Task: estimate the r2SCAN+rVV10 result for C₁₃H₁₁NO₃S (space group P-1).
Answer: E_hull 337 meV per atom, cohesive energy 4.99 eV per atom and theoretical density 1.53 g/cc

Task: estimate the DFT-r2SCAN result for CrSSb (space group P2₁3).
Answer: E_hull 143 meV per atom, cohesive energy 3.47 eV per atom, theoretical density 5.67 g/cc and ΔH_f (incl. SOC) -0.476 eV per atom

Task: estimate the DFT-r2SCAN result for BCaLaO₄ (space group Pnma).
Answer: E_hull 29 meV per atom, cohesive energy 6.66 eV per atom and theoretical density 4.18 g/cc

Q: What does r2SCAN+rVV10 give for RbYSe2 (space group P63/mmc)?
A: The E_hull is 0.0 meV per atom, the cohesive energy is 4.69 eV per atom and the theoretical density is 4.58 g/cc.